First-principles data

Formula	Symmetry	Method	Result
Hf4VN5	R-3m	DFT (PBEsol)	cell volume (hexagonal axes, 30 atoms) 323.4 Å³; volume per atom 10.78 Å³
CsNa2LaI6	R3	DFT (r2SCAN)	unit cell volume (hexagonal axes, 30 atoms) 1372 Å³
Ru3CuAl6	Amm2	DFT (r2SCAN)	cell volume V 271.0 Å³; number of atoms in the cell 20
PbZn4S3Se2	C2/m	PET-OMat-S (machine-learned potential)	cell volume V (20 atoms) 410.8 Å³
Cs2Pb2ClF5	P4mm	DFT (r2SCAN)	unit cell volume (10 atoms) 254.9 Å³
C10H4F2O2Se	Pnma	r2SCAN+D3(BJ)	unit cell volume (Z = 4) 869.2 Å³
zirconia (ZrO2)	P42/nmc	DFT (r2SCAN)	unit-cell volume (Z = 2) 67.80 Å³; volume per atom 11.30 Å³
PrGaTe2	P21/m	DFT (r2SCAN)	unit cell volume 233.8 Å³; number of atoms in the cell 8
MgCr2Se4	Fd-3m	DFT (r2SCAN)	cell volume 1231 Å³; number of formula units Z 8; volume per atom 21.98 Å³
Co2NiSi6	P-3m1	DFT (PBEsol)	cell volume V 113.3 Å³; number of formula units Z 1
Na2AgRhCl6	Fm-3m	DFT (PBEsol)	unit cell volume 937.3 Å³; number of atoms in the cell 40
Zr3NbN4	I4/mmm	MACE-MPA-0 (machine-learned potential)	volume of the unit cell (32 atoms) 381.1 Å³